Simulation summary

Within PBEsol, CaAg₂GeS₄ in I222, No. 23 is found to have a unit cell volume (Z = 2) of 335.3 Å³ and a volume per atom of 20.96 Å³. Within vdW-DF3-opt2, TiTaMo₂ in F4̄3m, No. 216 is found to have a unit cell volume (16 atoms) of 257.2 Å³. CaPdAs in Pnma, No. 62 was studied in r²SCAN+rVV10, where its unit cell volume equals 233.2 Å³ and its number of atoms in the cell equals 12. Within LDA, Hg₂Zn₂S₃Se in P3m1, No. 156 is found to have a unit cell volume of 361.3 Å³ and a number of formula units Z of 2. Within r²SCAN, AuInGa₂ in R3m, No. 160 is found to have a unit cell volume (hexagonal axes, 12 atoms) of 254.2 Å³. ZrGeO₄ in I4̄m2, No. 119 was studied in SevenNet-l3i5+D3(BJ) (machine-learned potential), where its unit cell volume (Z = 2) equals 153.7 Å³. Within MACE-MPA-0+D3(BJ) (machine-learned potential), MgGeO₃ in C2/m, No. 12 is found to have a unit cell volume of 204.1 Å³ and a number of formula units Z of 4. BaCuPS₄ in I4̄, No. 82 was studied in HSE06, where its unit cell volume (14 atoms) equals 375.8 Å³. CuFe₂S₆ in Pnnm, No. 58 was studied in PBE, where its unit cell volume (Z = 2) equals 261.7 Å³ and its volume per atom equals 14.54 Å³. Cs₂NaYBi₂ in Ibam, No. 72 was studied in r²SCAN+rVV10, where its unit cell volume equals 1032 Å³ and its number of atoms in the cell equals 24. Ti₄Fe₃Cu in P4/mmm, No. 123 was studied in r²SCAN, where its unit cell volume equals 108.1 Å³ and its number of formula units Z equals 1. Within r²SCAN, wurtzite LiBr is found to have a unit cell volume (4 atoms) of 100.2 Å³ and a volume per atom of 25.04 Å³. Zr₃S₃Se₂Te in P3m1, No. 156 was studied in rVV10, where its unit cell volume (9 atoms) equals 227.8 Å³. ScPtSi in Pnma, No. 62 was studied in r²SCAN+rVV10, where its unit cell volume (Z = 4) equals 197.3 Å³. Nd₂FeOs₃B₄ in C2, No. 5 was studied in PBE, where its unit cell volume (Z = 2) equals 293.6 Å³. Within PBE, NbMoCo₆ in P6̄m2, No. 187 is found to have a unit cell volume (Z = 1) of 93.90 Å³.